First-principles data

- Ni-Cu-Zn compound NiCu5Zn4 in P4/mmm, #123: DFT-r2SCAN energy above hull 55 meV/atom, cohesive energy 3.07 eV/atom, states at Fermi level 0.31 per eV per atom, unenhanced Sommerfeld coefficient 7.3 mJ/(mol K²), density 8.75 g/cm³
- Sr-Ag-Zn compound SrAgZn11 in C2/m, #12: DFT-r2SCAN energy above hull 88 meV/atom, cohesive energy 1.73 eV/atom, states at Fermi level 0.33 per eV per atom, unenhanced Sommerfeld coefficient 10.0 mJ/(mol K²), density 7.18 g/cm³
- La6PdGe2 in P-62m: DFT-r2SCAN energy above hull 47 meV/atom, cohesive energy 4.60 eV/atom, states at Fermi level 0.96 per eV per atom, unenhanced Sommerfeld coefficient 20.34 mJ/(mol K²), density 6.82 g/cm³
- NbPrNaKO5 in P4/nmm, #129: DFT-r2SCAN isochoric heat capacity (50 K) 37.8 J/(mol K), isochoric heat capacity (100 K) 90.9 J/(mol K), isochoric heat capacity (200 K) 152.1 J/(mol K), isochoric heat capacity (298 K) 181.8 J/(mol K), isochoric heat capacity (600 K) 211.5 J/(mol K), isochoric heat capacity (1000 K) 219.6 J/(mol K)
- MgPdAg14 in Amm2: DFT-r2SCAN energy above hull 31 meV/atom, cohesive energy 2.93 eV/atom, states at Fermi level 0.21 per eV per atom, unenhanced Sommerfeld coefficient 7.8 mJ/(mol K²), density 9.94 g/cm³
- RuIrO4 in Pmn21, +1.2% biaxial strain in the (001) plane: PBEsol+DMFT electronic heat capacity coefficient γ 11.484 mJ/(mol K²)
- magnesium copper silicide (MgCu2Si) in Cmcm, #63: DFT-r2SCAN energy above hull 110 meV/atom, cohesive energy 3.63 eV/atom, states at Fermi level 0.36 per eV per atom, unenhanced Sommerfeld coefficient 3.36 mJ/(mol K²), density 5.18 g/cm³
- Ag7Se2S2 in Cm, #8: DFT-r2SCAN energy above hull 31 meV/atom, cohesive energy 2.92 eV/atom, states at Fermi level 0.39 per eV per atom, unenhanced Sommerfeld coefficient 10.1 mJ/(mol K²), density 6.97 g/cm³
- ScAgSe2 in P-3m1: DFT-PBEsol entropy at 298.15 K 159.68 J/(mol K)
- Ca2LaInTe4 in P2/m: r2SCAN+rVV10 energy above hull 100 meV/atom, cohesive energy 4.19 eV/atom, states at Fermi level 0.04 per eV per atom, unenhanced Sommerfeld coefficient 0.64 mJ/(mol K²), density 5.17 g/cm³, formation energy with spin-orbit coupling -1.520 eV/atom
- Zr2ON2 in I4/mmm: DFT-r2SCAN vibrational entropy (50 K) 6.0 J/(mol K), vibrational entropy (100 K) 23.0 J/(mol K), vibrational entropy (200 K) 61.0 J/(mol K), vibrational entropy (298 K) 94.5 J/(mol K), vibrational entropy (600 K) 168.0 J/(mol K), vibrational entropy (1000 K) 228.5 J/(mol K)
- VCr3Al2 in P4mm: DFT-r2SCAN cohesive energy 3.89 eV/atom, states at Fermi level 0.46 per eV per atom, unenhanced Sommerfeld coefficient 6.54 mJ/(mol K²), density 5.29 g/cm³
- Y-Ir-Cu-Ga compound Y2IrCu3Ga4 in P-4m2, #115: DFT-r2SCAN energy above hull 30 meV/atom, cohesive energy 4.40 eV/atom, states at Fermi level 0.46 per eV per atom, unenhanced Sommerfeld coefficient 10.9 mJ/(mol K²), density 8.23 g/cm³, formation energy with spin-orbit coupling -0.559 eV/atom
- cobalt niobium oxide (CoNbO4) in C2/m, #12: r2SCAN+U vibrational entropy (50 K) 3.0 J/(mol K), vibrational entropy (100 K) 15.6 J/(mol K), vibrational entropy (200 K) 53.4 J/(mol K), vibrational entropy (298 K) 90.0 J/(mol K), vibrational entropy (600 K) 175.2 J/(mol K), vibrational entropy (1000 K) 247.2 J/(mol K)
- tin arsenide (Sn3As4) in P-43m, #215: r2SCAN+rVV10, harmonic ratio of the lowest phonon gap's upper edge to its lower (1 if there is no gap) by r2SCAN 1, zero-point energy by r2SCAN 26.8 meV per atom, vibrational entropy at 298 K by r2SCAN 270.2 J/(mol K)
- V-Cu-Ga compound V2CuGa in Pmmm, #47: DFT-r2SCAN energy above hull 37 meV/atom, cohesive energy 4.20 eV/atom, states at Fermi level 0.46 per eV per atom, unenhanced Sommerfeld coefficient 4.36 mJ/(mol K²), density 7.30 g/cm³
- A15 V3Pd in Pm-3n: PBEsol+DMFT electronic heat capacity coefficient γ 25.852 mJ/(mol K²)
- Mg-Al compound Mg13Al14 in Im-3m, #229: DFT-r2SCAN energy above hull 101 meV/atom, cohesive energy 2.60 eV/atom, states at Fermi level 0.35 per eV per atom, unenhanced Sommerfeld coefficient 22.1 mJ/(mol K²), density 2.24 g/cm³
- Zr-Cu-Zn compound Zr8Cu3Zn in P4/mmm, #123: DFT-r2SCAN energy above hull 6 meV/atom, cohesive energy 5.03 eV/atom, states at Fermi level 0.67 per eV per atom, unenhanced Sommerfeld coefficient 19.0 mJ/(mol K²), density 6.97 g/cm³
- Cr-Fe compound Cr3Fe in Pm-3n, #223: PBEsol+DMFT electronic heat capacity coefficient γ 23.608 mJ/(mol K²)
- La-Mg-Au-In compound LaMg2Au4In in R-3m, #166: DFT-r2SCAN energy above hull 88 meV/atom, cohesive energy 3.54 eV/atom, states at Fermi level 0.44 per eV per atom, unenhanced Sommerfeld coefficient 8.24 mJ/(mol K²), density 10.58 g/cm³, formation energy with spin-orbit coupling -0.620 eV/atom
- yttrium scandium gold carbide (YSc2AuC) in P4/mmm, #123: DFT-r2SCAN energy above hull 57 meV/atom, cohesive energy 5.32 eV/atom, states at Fermi level 0.57 per eV per atom, unenhanced Sommerfeld coefficient 6.70 mJ/(mol K²), density 6.61 g/cm³, formation energy with spin-orbit coupling -0.691 eV/atom
- Ni-Pd-In compound NiPdIn2 in P4/mmm, #123: DFT-r2SCAN energy above hull 67 meV/atom, cohesive energy 3.72 eV/atom, states at Fermi level 0.36 per eV per atom, unenhanced Sommerfeld coefficient 3.44 mJ/(mol K²), density 10.07 g/cm³
- bismuth iron gallium oxide (Bi2FeGaO6) in R3, #146: r2SCAN+U, quasi-harmonic to first order, at constant pressure, with the electrons' part, if any heat capacity at constant pressure at 300 K by r2SCAN+U 206 J/(mol K)